DFT results

| formula | space group | system | functional | remark | result |
|---|---|---|---|---|---|
| MgTa2O6 | P42/mnm | Ti on Ta's site | r2SCAN with HSE06 band edges | further charges may be stable | transition level above valence band (0/-1) 0.61 eV; transition level below conduction band (0/-1) 3.79 eV; transition level above valence band (-1/-2) 3.98 eV; transition level below conduction band (-1/-2) 0.42 eV |
| O-Hf glass (33.3 at.% Hf, balance O) | - | S-for-O substitution, average over sites | r2SCAN | the same calculation in HSE06 failed its lab check; a learned potential made the glass | transition level above valence band (+2/+1) 2.07 eV; transition level above valence band (+1/0) 0.86 eV; transition level above valence band (0/-1) 4.03 eV; transition level above valence band (+2/0) 1.46 eV |
| M-yttrium niobate | - | Nb interstitial | DD-RSH-CAM | - | transition level above valence band (0/-1) 5.04 eV; transition level below conduction band (0/-1) 1.35 eV |
| lanthanum silver oxysulfide | P4/nmm, No. 129 | La vacancy | r2SCAN with HSE06 band edges | The perfect crystal gains by a distortion that a defect or a carrier set off in another calculation, so it is probably unstable at 0 K, and these numbers are for the undistorted form | transition level above valence band (0/-1) 0.02 eV; transition level below conduction band (0/-1) 2.35 eV; transition level above valence band (-1/-2) 0.08 eV; transition level below conduction band (-1/-2) 2.29 eV; transition level above valence band (-2/-3) 0.19 eV; transition level below conduction band (-2/-3) 2.19 eV |
| CuC3NH4I | P-1 | Si on N's site | r2SCAN+rVV10 with HSE06 band edges | - | transition level above valence band (+1/0) 0.35 eV; transition level below conduction band (+1/0) 1.68 eV; transition level above valence band (0/-1) 1.19 eV; transition level below conduction band (0/-1) 0.84 eV |
| BeAl2SiN4 | I-42m | Si vacancy | HSE06 | - | transition level above valence band (-1/-2) 3.24 eV; transition level below conduction band (-1/-2) 1.45 eV; transition level above valence band (-2/-3) 3.73 eV; transition level below conduction band (-2/-3) 0.96 eV; transition level above valence band (-3/-4) 4.28 eV; transition level below conduction band (-3/-4) 0.41 eV |
| InBiBa2S5 | Cmc21, No. 36 | Bi vacancy | r2SCAN+rVV10 with HSE06 band edges | further charges may be stable | transition level above valence band (+3/+1) 0.33 eV; transition level below conduction band (+3/+1) 1.94 eV; transition level above valence band (+1/-3) 1.03 eV; transition level below conduction band (+1/-3) 1.24 eV |
| GeS2O6 | P21/c, No. 14 | O vacancy, Wyckoff position 4e at (0.28, 0.17, 0.97) | DD-RSH-CAM | - | transition level above valence band (+2/+1) 2.03 eV; transition level below conduction band (+2/+1) 5.24 eV; transition level above valence band (+1/0) 3.80 eV; transition level below conduction band (+1/0) 3.47 eV; transition level above valence band (0/-1) 5.53 eV; transition level below conduction band (0/-1) 1.75 eV |
| CuSrAs | P63/mmc, No. 194 | Sr vacancy | HSE06 | - | transition level above valence band (0/-1) 0.00 eV; transition level below conduction band (0/-1) 0.54 eV; transition level above valence band (-1/-2) 0.04 eV; transition level below conduction band (-1/-2) 0.50 eV |
| CuAu-I ordered GaInAs2 | - | arsenic–indium divacancy, ordered alloy | r2SCAN | - | transition level above valence band (+1/0) -0.01 eV |
| ZnMg2O3 | P-3m1, No. 164 | N-for-O substitution, 2d (1/3, 2/3, z) with z = 0.83 | HSE06 | - | transition level above valence band (+2/+1) 0.06 eV; transition level below conduction band (+2/+1) 4.90 eV; transition level above valence band (+1/0) 0.91 eV; transition level below conduction band (+1/0) 4.06 eV; transition level above valence band (0/-1) 1.73 eV; transition level below conduction band (0/-1) 3.24 eV |
| hexagonal lithium peroxide | P63/mmc, No. 194 | F-for-O substitution | r2SCAN with HSE06 band edges | further charges may be stable | transition level above valence band (0/-1) 1.59 eV; transition level below conduction band (0/-1) 2.85 eV |
| Zn3LaAs3 | Pnma, No. 62 | interstitial H atom | r2SCAN with HSE06 band edges | - | transition level above valence band (+1/0) 0.44 eV; transition level below conduction band (+1/0) 0.01 eV; transition level above valence band (0/-1) 0.44 eV; transition level below conduction band (0/-1) 0.00 eV |
| Cd3HgTe4 | P-43m, No. 215 | Te-on-Hg antisite | HSE06 | - | transition level above valence band (+2/+1) 0.19 eV; transition level below conduction band (+2/+1) 0.93 eV; transition level above valence band (+1/0) 0.36 eV; transition level below conduction band (+1/0) 0.76 eV |
| Hf3O3N2 | Cm | interstitial Hf | HSE06 | - | transition level above valence band (+4/+3) 2.71 eV; transition level below conduction band (+4/+3) 1.84 eV; transition level above valence band (+3/+2) 2.93 eV; transition level below conduction band (+3/+2) 1.62 eV; transition level above valence band (+2/+1) 3.19 eV; transition level below conduction band (+2/+1) 1.35 eV |
| P2Te2O9 | Cc, No. 9 | Te vacancy, 4a position with (x, y, z) = (0.03, 0.47, 0.06) | r2SCAN with HSE06 band edges | further charges may be stable | transition level above valence band (0/-1) 1.40 eV; transition level below conduction band (0/-1) 3.67 eV; transition level above valence band (-1/-2) 1.53 eV; transition level below conduction band (-1/-2) 3.54 eV; transition level above valence band (-2/-4) 2.50 eV; transition level below conduction band (-2/-4) 2.57 eV |
| CNAS (NbAl3Ca3Si2O14) | - | P-for-Si substitution | HSE06 | - | transition level above valence band (+1/0) 4.74 eV; transition level below conduction band (+1/0) 0.85 eV; transition level above valence band (0/-1) 5.40 eV; transition level below conduction band (0/-1) 0.20 eV |
| cadmium pyroborate | P-1, No. 2 | Mn-for-Cd substitution, 2i Wyckoff site with reduced coordinates (0.25, 0.78, 0.63) | r2SCAN with HSE06 band edges | - | transition level above valence band (+2/+1) 0.91 eV; transition level below conduction band (+2/+1) 3.44 eV; transition level above valence band (+1/0) 2.29 eV; transition level below conduction band (+1/0) 2.07 eV |
| chalcostibite-type copper antimony diselenide | - | Sb vacancy | r2SCAN+rVV10 with HSE06 band edges | further charges may be stable | transition level above valence band (+1/-3) 0.23 eV; transition level below conduction band (+1/-3) 0.98 eV |
| β-calcium nitride | - | Si-for-N substitution | DD-RSH-CAM | - | transition level above valence band (+1/0) 0.89 eV; transition level below conduction band (+1/0) 1.13 eV |
| Cu2GaAlTe4 | I-4 | Al vacancy | r2SCAN+rVV10 with HSE06 band edges | - | transition level above valence band (0/-1) 0.06 eV; transition level below conduction band (0/-1) 1.52 eV; transition level above valence band (-1/-2) 0.39 eV; transition level below conduction band (-1/-2) 1.20 eV; transition level above valence band (-2/-3) 0.73 eV; transition level below conduction band (-2/-3) 0.86 eV |
| scandium oxychloride | Pmmn, No. 59 | N-for-O substitution | DD-RSH-CAM | further charges may be stable | transition level above valence band (+3/+2) 0.92 eV; transition level below conduction band (+3/+2) 6.93 eV; transition level above valence band (+2/0) 2.22 eV; transition level below conduction band (+2/0) 5.63 eV; transition level above valence band (0/-1) 3.09 eV; transition level below conduction band (0/-1) 4.75 eV |
| AlRhFeTi | F-43m, No. 216 | Rh vacancy | r2SCAN with HSE06 band edges | - | transition level above valence band (0/-1) 0.00 eV; transition level below conduction band (0/-1) 1.29 eV; transition level above valence band (-1/-2) 0.01 eV; transition level below conduction band (-1/-2) 1.28 eV; transition level above valence band (-2/-3) 0.02 eV; transition level below conduction band (-2/-3) 1.27 eV |
| Te4O9 | R-3, No. 148 | O vacancy, on the 18f position with (x, y, z) = (0.02, 0.17, 0.26) | HSE06 | - | transition level above valence band (+2/0) 1.61 eV; transition level below conduction band (+2/0) 1.96 eV |